Computed values

Calculations on InLiO [P4/mmm, No. 123] with revPBE+D3(BJ) yield a cell volume (3 atoms) of 39.69 Å³.